Computed values

Compound; Space group; Case; Method; Remark; Result; lab value
Tl2Pd2O7; Fd-3m; -; HSE06; -; "theoretical direct band gap 2.55 eV; theoretical band gap with SOC 2.44 eV; theoretical SOC-corrected minimum direct gap 2.44 eV"; -
β-Al1.5In0.5O3/β-AlGaO3 heterostructure on β-Ga2O3(001); -; -; a dielectric-dependent hybrid+SOC; this method failed a lab check: barrier for holes; Ev(β-Al1.5In0.5O3) - Ev(β-AlGaO3) -0.143 eV; -
monoclinic magnesium dititanate; #15; -; r²SCAN; -; "Mg RMS displacement per axis at 298 K 0.073 Å; Ti RMS displacement per axis at 298 K 0.065 Å; O RMS displacement per axis at 298 K 0.073 Å"; -
triclinic Li6CuB4O10; #1; -; r²SCAN; -; "energy above the ground-state hull 43 meV per atom; E_coh 5.47 eV per atom; density 2.63 g/cm³"; -
perovskite potassium magnesium fluoride; -; -; r²SCAN; -; "K RMS displacement per axis at 0 K 0.056 Å; Mg RMS displacement per axis at 0 K 0.048 Å; F RMS displacement per axis at 0 K 0.063 Å"; -
Hf3Rh4Ge2Si2; Immm; -; r²SCAN; -; "unscreened intraband plasma energy 3.22 eV; minimum Drude plasma frequency over polarization directions 2.39 eV; lowest plasmon energy ħω_pl 19.62 eV; solar absorptance at zero transmittance 48 %; daylight transmission at 10 nm thickness 21 %; hyperbolic bandwidth 0.00 eV"; -
Zn2TiO4; Imma; -; r²SCAN; -; theoretical bandgap energy 1.86 eV; Zn2TiO4 (cubic inverse spinel, Fd-3m): optical gap 3.56 eV (direct Tauc plot, phase assigned within multiphase powder, diffuse reflectance Tauc plot)
orthorhombic CsAs2Se3; #62; substitutional P impurity at the Se site, site 8d at 0.14 0.01 0.85, in the growth that favours it most; r2SCAN+rVV10 with HSE06 band edges; -; "defect formation energy of the +3 charge state for EF at the valence band edge 0.02 eV; defect formation energy of the +2 charge state for EF at the valence band edge 0.73 eV; defect formation energy of the +1 charge state for EF at the valence band edge 0.68 eV; defect formation energy of the 0 charge state for EF at the valence band edge 1.31 eV; defect formation energy of the -1 charge state for EF at the valence band edge 2.19 eV"; -